Simulation summary

1. Mg3Ag5In in P63/mcm: r²SCAN n(Ag 4d) per atom summed over filled states 9.9, barycentre of the filled part of the Ag 4d band referenced to the Fermi energy -5.25 eV, n(In 5s) per atom summed over filled states 1.3, barycentre of the filled part of the In 5s band referenced to the Fermi energy -6.13 eV, n(In 5p) per atom summed over filled states 3.1, barycentre of the filled part of the In 5p band referenced to the Fermi energy -3.39 eV
2. Ba2NbO(PO4)2F in P1: HSE06 computed band gap 4.86 eV
3. tetragonal potassium hexachlorostannate in P4/mnc, mobile electrons: r2SCAN+SOC Seebeck coefficient S at T = 300 K and doping concentration 1e+18 cm⁻³ -429 uV/K, Seebeck coefficient S at T = 300 K and doping concentration 1e+19 cm⁻³ -236 uV/K, Seebeck coefficient S at T = 300 K and doping concentration 1e+20 cm⁻³ -82 uV/K
4. C6H12N2O7Te in P-1: r2SCAN+rVV10 computed smallest direct gap including spin–orbit coupling (SOC) 3.41 eV
5. Hf5Co2Sb in Fmmm, neutral Sb vacancy, 32-atom cell: PBEsol (remark: doubtful: it relaxed to a cell whose proportions differ from the given one's by over 8%) N(E) within ~0.4 eV of EF 1.143 states/eV per atom
6. Ru₃Rh₂Ag in P3m1: r²SCAN N(E) within ~0.2 eV of EF 1.054 states/eV per atom, orientationally averaged unscreened plasma frequency 6.919 eV, basal-plane Drude plasma energy ħω_p 7.755 eV, bare c-axis plasma frequency ωp,c 4.833 eV, direction-averaged ρλ 5.640 10⁻¹⁶ Ω m², basal-plane resistivity scaling figure of merit (ρ0λ) 4.388 10⁻¹⁶ Ω m²
7. NaLuRuH₆ in F-43m, +6.75% shear strain between [110] and [001]: r²SCAN average nearest-neighbor distance ⟨dNN⟩ 1.844 angstrom, shortest bond length from Ru to its first coordination sphere 1.690 angstrom, maximum first-shell bond length around ruthenium 1.694 angstrom
8. Sc₂PtCuAl₄ in Amm2: r²SCAN electron-phonon resistivity at 300 K 23.5 μΩ·cm